Formula  Symmetry  System  Method  Remark  Result
BiTeI (bismuth tellurium iodide)  P3m1, no. 156  electrons in the conduction band  r²SCAN + spin-orbit coupling  The undoped crystal's own electrons and holes change the coefficient by 10 μV/K or more up to 10¹⁸ per cm³ at 600 K and up to 10¹⁹ at 900 K, and the second set's often at heavier doping and lower temperature too. Those values hang on the gap, and on giving electrons and holes the same relaxation time. r2SCAN usually makes a gap too narrow. HSE06 gives these bands a gap of 0.44 eV  Seebeck coefficient at 600 K (doping 1e+18 per cm³) -233 μV/K; Seebeck coefficient at 600 K (doping 1e+19 per cm³) -243 μV/K; Seebeck coefficient at 600 K (doping 1e+20 per cm³) -105 μV/K
Zr₂SnN  P6₃/mmc, no. 194  -  r²SCAN  -  colour CIELAB (L*) 78; colour CIELAB (a*) -1; colour CIELAB (b*) -3; colour CIELAB (C*) 4